Computed values

With r2SCAN, we obtain for Ca$_{8}$Zr$_{3}$OsO$_{16}$ [C2/m, monoclinic] (remark: the magnetic order is undecided) a total magnetic moment per atom of 0.07 Bohr magnetons per atom.

Calculations on a W$_\text{i}^{0}$ center in TaW$_{3}$S$_{7}$Se [Cm, monoclinic] (supercell size: 24 atoms) with r2SCAN (remark: doubtful: the average over energy may be far from the value at the Fermi level itself, and can even change the other way) yield a density of states within about 0.4 eV of the Fermi energy of 0.167 states/eV per atom.

Calculations on CaCu5-type YNi$_{5}$ (10-11) (top layer Ni, then Ni and Ni and, on the other side, top layer YNi$_{2}$, then Ni) with r2SCAN yield an average surface energy of the two slab faces of 2.18 J m-2 and an average of the principal surface stresses (mean of both faces, tension positive) of 1.9 N/m.

Calculations on rhombohedral B (10-11)/orthorhombic LiB$_{3}$O$_{5}$ (210) with r2SCAN+rVV10 yield a separation work of 1.68 J m-2, a minimum interfacial distance of 1.42 Å and an interface dipole potential of 0.40 eV.

Calculations on electrons in beta-HgS [F-43m] with HSE06 + spin-orbit coupling yield an absolute Seebeck coefficient S(T = 300 K) at doping level N = 1e+18 cm⁻³ of -129 uV/K and an absolute Seebeck coefficient S(T = 300 K) at doping level N = 1e+19 cm⁻³ of -44 uV/K.

Calculations on Ti$_{5}$FeZn$_{4}$ [P4/mmm, tetragonal] with r2SCAN yield a real relative permittivity (n² − k²) at 633 nm of 1.1 and an imaginary part of the dielectric constant at a wavelength of 633 nm of 23.

With r2SCAN, we obtain for CaCu6Al6 [Immm] a density of states at the Fermi level of 0.28 per eV per atom.

With r2SCAN shifted to the HSE06 gap, we obtain for NaSr$_{2}$TcH$_{6}$ [Fm-3m, cubic] a direct-transition absorption onset at α = 10 × 10⁴ cm⁻¹ of 3.68 eV, an α$_{direct}$ at λ = 589 nm of 0.00 per μm and an ideal solar conversion efficiency of a 0.5 micron thick PV cell without phonon-assisted absorption of 3.3 %.

Calculations on Pt$_{5}$AlP [P4/mmm, tetragonal] with HSE06 + spin-orbit coupling yield a Seebeck tensor component S$_{aa}$ at room temperature without doping of 0 uV/K, a Seebeck tensor component S$_{aa}$ at 600 K without doping of 1 uV/K, a Seebeck tensor component S$_{aa}$ at 900 K without doping of 3 uV/K, an undoped thermopower at room temperature with ∇T along c of 1 uV/K, an undoped thermopower at 600 K with ∇T along c of 0 uV/K and an undoped thermopower at 900 K with ∇T along c of -2 uV/K.

With r2SCAN+U shifted to the HSE06 gap, we obtain for Na$_{2}$MnCr$_{2}$O$_{6}$ [C2/m, monoclinic] a refractive index along c* at a wavelength of 589 nm of 1.93, an a-axis refractive index at 589 nm of 2.24 and a RI at 589 nm (along b) of 2.25.

With r2SCAN+rVV10, we obtain for Ge2AsTe3 [Immm] (remark: metallic, and in good metals electrons carry most of the heat) a K/μ of 2.67, a longitudinal acoustic velocity of 3.70 km/s, a transverse speed of sound of 1.85 km/s, a mean sound velocity v$_{m}$ of 2.08 km/s, a Debye characteristic temperature of 210 K and a minimum lattice thermal conductivity of 0.47 W/(m·K).

Calculations on Ag5AuSe4 [C2/m] with r2SCAN yield a DOS at the Fermi level (SOC included) of 0.19 per eV per atom.